## cubic Sc<sub>3</sub>MnS<sub>4</sub> (Pm-3m)
r2SCAN results
remark: another spin order may be lower
net moment per formula unit: 4.24 μB

## orthorhombic MnFe<sub>3</sub>Co<sub>2</sub> (Cmmm)
r2SCAN results
remark: another spin order may be lower
net moment per formula unit: 14.81 μB

## tetragonal NdCu2Ge2 (#139)
PBEsol+SOC results
remark: other calculations of this phase find no net moment
net moment per formula unit: 3.25 μB

## Ni3Be (P4/mmm)
r2SCAN results
remark: the magnetic order is undecided
net moment per formula unit: 0.00 μB